DFT results

As (space group Cmce) by r2SCAN+rVV10 → √⟨u²⟩ per Cartesian component for As at 0 K 0.045 Å
BaCo3V2O8(OH)2 (space group R-3m) by r2SCAN+U → H-site Vzz 2.98 ×10²¹ V/m², ηQ(H) 0.00, modulus of the hydrogen nuclear quadrupole coupling e²Qq/h 0.206 MHz, highest zero-field quadrupole resonance frequency of the H nuclei 0.154 MHz
RbLiSiF6 (space group P312), V_F^{0}, 27-atom supercell, elemental reference states by SevenNet-l3i5 (machine-learned potential) → formation energy E_f 5.2 eV
Li2InRhO4 (space group P2/m) by DFT (PBEsol) → transverse elastic wave velocity in the polycrystal 2.752 km s⁻¹, Debye temperature (elastic) 425.2 K
Sc4Fe2In5 (space group P2/m) by DFT (r2SCAN) → E_f -0.3 eV atom⁻¹
CsTe4 (space group P2_1/c) by hybrid DFT (HSE06) → calculated Eg 0.9 eV
MgAg2SiS4 (space group I-42m), pressure: 2 GPa by r2SCAN+D3(BJ) (remark: without LO-TO splitting) → highest phonon wavenumber at q = 0 (without LO–TO splitting) 527 cm⁻¹
YBiV2O8 (space group I-4m2) by PET-OMat-S (machine-learned potential) → lowest zone-center optical phonon frequency (negative if imaginary) 91.06 cm⁻¹
BaSr3O4 (space group Cmmm) by DFT (r2SCAN) → √⟨u²⟩ per Cartesian component for Ba at 298 K 0.083 Å, √⟨u²⟩ per Cartesian component for Sr at 298 K 0.082 Å, √⟨u²⟩ per Cartesian component for O at 298 K 0.095 Å
TiBiO3 (space group Pm-3m) by DFT (PBEsol) → lowest zone-center optical phonon frequency (negative if imaginary) -75.74 cm⁻¹
Ni(001) on SiC(110) (zinc blende structure) by r2SCAN+rVV10 (remark: this method failed its lab check) → work of separation (WoS) 3.91 J m-2, work of adhesion (capped at twice the metal surface energy) 3.91 J m-2, equilibrium contact angle 70 deg [expt.: Ni on SiC: work of adhesion 1.936 J/m² (ceramic, 1773 K, liquid metal with 33.6 at% Si, hot-pressed SiC with B4C, sessile drop contact angle)]
YMg5Rh6(010) surface (space group Cmmm), top layer Mg2Rh2, then YMgRh2 by DFT (r2SCAN) → mean tensile surface stress (τ11 + τ22)/2 1.2 N/m
MnPtNi4 (space group Cmmm), uniaxial strain ε = +0.75% along [100] by HSE12s → calculated Eg 0.0 eV
In (space group I4/mmm) by DFT (r2SCAN) → density ρ 7.25 g/cm3, decomposition energy ΔEd (compound minus competing phases) 1 meV per atom, cohesive energy 2.40 eV atom⁻¹, Fermi-level density of states 0.41 per eV per atom [expt.: density 7280 kg/m³ (face-centered tetragonal, 293 K), cohesive energy 2.52 eV per atom (0 K)]
hexagonal zirconium (10-10)/orthorhombic Cu2MgSiSe4 (110) by r2SCAN+rVV10 → shortest film–substrate distance 2.65 Å, interface dipole barrier -0.54 eV
Sr3MnHf2O9 (space group P-3m1) by r2SCAN+U → bulk elastic modulus 177 GPa
tetragonal hafnium oxide (101) on an orthorhombic AlInN2 (010) [wurtzite (10-10)] substrate, coincidence cell 2 by r2SCAN+rVV10 with HSE06 band edges → hole barrier from HfO2 into AlInN2 -1.53 eV, electron barrier from AlInN2 into HfO2 2.26 eV
Hf7ZrO16 (space group P-1), Zr_i by r2SCAN with HSE06 band edges (remark: further charges may be stable) → charge-state transition level (+/0) referenced to the VBM 4.38 eV, donor ionization energy (+/0) 1.21 eV
V2MoMn (space group Fm-3m) by DFT (r2SCAN) → mean atoms-in-molecules (AIM) charge on V 0.64 e, mean atoms-in-molecules (AIM) charge on Mo -0.80 e, mean atoms-in-molecules (AIM) charge on Mn -0.49 e
Fm-3m TaC(100) on I-42d ZnSnSb2(100) by r2SCAN+rVV10 (remark: this method failed a lab check: work of separation) → work of interfacial separation 0.720 J m-2
Na2ZnO2 (space group P2_1/c), at T = 300 K by DFT (r2SCAN) → κph ∥ a 2.7 W/mK, b-direction phonon thermal conductivity kph 3.3 W/mK, c-axis phonon thermal conductivity kph 2.7 W/mK
LaNiPdZn (space group R3m) by DFT (r2SCAN) → Im ε_inter at ħω = 3 eV 9.9, Im ε_inter at ħω = 5 eV 4.9
KNb8O14 (space group Pbam) by DFT (r2SCAN) → K-site Vzz -0.82 ×10²¹ V/m², ηQ(K) 0.28, modulus of the potassium nuclear quadrupole coupling e²Qq/h 1.20 MHz, highest zero-field quadrupole resonance frequency of the K nuclei 0.608 MHz
InSb3F18 (space group P-3c1) by r2SCAN+rVV10 → average QTAIM atomic volume of In 11.1 Å3, average QTAIM atomic volume of Sb 8.4 Å3, average QTAIM atomic volume of F 14.3 Å3
C10H12Co2N2O10 (space group P2_1/c) by r2SCAN+rVV10 → energy above hull (E_hull) 148 meV per atom, cohesive energy 4.94 eV atom⁻¹, density ρ 2.07 g/cm3
RhPt2Zn (space group Cmmm), biaxially strained by -4.5% in the (001) plane by DFT (r2SCAN) → lowest zone-center optical phonon frequency (negative if imaginary) 74.57 cm⁻¹
LaCuMnSe3 (space group P2_1/m) by DFT (r2SCAN) → hole effective mass along b 0.62 m_e, a-axis hole mass mh,a 6.3 m_e, hole effective mass perpendicular to the ab plane 37 m_e
FeTa2S4 (space group P-3m1) by r2SCAN+rVV10 → maximum spin moment within an atomic sphere 3.07 μB
ScGa4AlSb6 (space group P3m1) by DFT (PBEsol) → lowest zone-center optical phonon frequency (negative if imaginary) 10.07 cm⁻¹
rocksalt HfC, uniaxial strain ε = +1.5% along [110] by DFT (r2SCAN) (remark: without LO-TO splitting) → highest phonon wavenumber at q = 0 (without LO–TO splitting) 430 cm⁻¹
La4O4Se2S (space group Amm2), mobile holes (h⁺) by r2SCAN+SOC → max. power factor/τ (T = 300 K) 31 ×10¹⁰ W/(m K² s), max. power factor/τ (T = 600 K) 55 ×10¹⁰ W/(m K² s), max. power factor/τ (T = 900 K) 67 ×10¹⁰ W/(m K² s)
GaTi3N2(10-11) surface (space group P6_3/mmc), top layer Ga (out of GaN), then Ti, Ti, N (out of GaN), Ti, N, GaN and Ti by DFT (r2SCAN) → E_vac − EF 3.7 eV